Computed values

* ScNiRuGa in F-43m: r2SCAN energy above the ground-state hull 0.0 meV per atom, cohesive energy (E_coh) 5.02 eV/atom, total DOS at the Fermi energy 0.22 per eV per atom, unrenormalized Sommerfeld coefficient γ_0 2.04 mJ/(mol K²), density 8.08 g/cm3
* Y2SbTe in R-3m: r²SCAN+rVV10 energy above the ground-state hull 0.0 meV per atom, cohesive energy (E_coh) 5.02 eV/atom, total DOS at the Fermi energy 0.39 per eV per atom, unrenormalized Sommerfeld coefficient γ_0 3.68 mJ/(mol K²), density 6.05 g/cm3, formation enthalpy with spin-orbit coupling -1.523 eV/atom
* V2Si2O7 in Fd-3m: r²SCAN+U vibrational entropy S_vib at T = 50 K 4 J/(mol K), vibrational entropy S_vib at T = 100 K 23 J/(mol K), vibrational entropy S_vib at T = 200 K 78 J/(mol K), vibrational entropy S_vib at T = 298 K 138 J/(mol K), vibrational entropy S_vib at T = 600 K 285 J/(mol K), vibrational entropy S_vib at T = 1000 K 414 J/(mol K)
* GaAlS3 in Cc: r2SCAN vibrational entropy S_vib at T = 50 K 11.5 J/(mol K), vibrational entropy S_vib at T = 100 K 38.5 J/(mol K), vibrational entropy S_vib at T = 200 K 90.0 J/(mol K), vibrational entropy S_vib at T = 298 K 130.0 J/(mol K), vibrational entropy S_vib at T = 600 K 210.5 J/(mol K), vibrational entropy S_vib at T = 1000 K 272.5 J/(mol K)